{"formula": "C2H7FeO8P", "sg": "P21/c", "xc": "r2SCAN+U+rVV10", "elastic tensor component C46 [GPa]": 3.9}
{"formula": "BaPt2Ga", "sg": "Pmmn", "xc": "r2SCAN", "elastic tensor component C11 [GPa]": 146, "elastic tensor component C12 [GPa]": 44.8, "elastic tensor component C13 [GPa]": 41.3, "elastic tensor component C22 [GPa]": 107, "elastic tensor component C23 [GPa]": 50.5, "elastic tensor component C33 [GPa]": 94.2}
{"formula": "monoclinic arsenic tritelluride", "xc": "r2SCAN+rVV10", "elastic tensor component C44 [GPa]": 35.8, "elastic tensor component C55 [GPa]": 15.9, "elastic tensor component C66 [GPa]": 10.5, "elastic tensor component C15 [GPa]": -6.0, "elastic tensor component C25 [GPa]": 8.5, "elastic tensor component C35 [GPa]": -2.2}
{"formula": "Cu3PSe3S", "sg": "Cm", "xc": "r2SCAN", "elastic tensor component C46 [GPa]": -0.7}
{"formula": "ScPdCu4", "sg": "F-43m", "xc": "r2SCAN", "elastic tensor component C11 [GPa]": 224, "elastic tensor component C12 [GPa]": 110, "elastic tensor component C44 [GPa]": 51.6}
{"formula": "C14H12F12I2N2", "sg": "P-1", "xc": "r2SCAN+rVV10", "elastic tensor component C45 [GPa]": 7.3, "elastic tensor component C46 [GPa]": 5.0, "elastic tensor component C56 [GPa]": 4.7}
{"formula": "Mg4In7Sn", "sg": "P-1", "xc": "r2SCAN", "elastic tensor component C11 [GPa]": 62.7, "elastic tensor component C12 [GPa]": 36.4, "elastic tensor component C13 [GPa]": 35.9, "elastic tensor component C22 [GPa]": 62.4, "elastic tensor component C23 [GPa]": 41.2, "elastic tensor component C33 [GPa]": 59.8}
{"formula": "Ba4PtAs", "sg": "I4/mcm", "xc": "r2SCAN", "elastic tensor component C11 [GPa]": 49.9, "elastic tensor component C12 [GPa]": 9.3, "elastic tensor component C13 [GPa]": 12.5, "elastic tensor component C33 [GPa]": 60.6, "elastic tensor component C44 [GPa]": 5.1, "elastic tensor component C66 [GPa]": 4.8}